Fe(NO3)3·5H2O (No. 2); r2SCAN+U+rVV10; site moments (Fe) 4.09 μB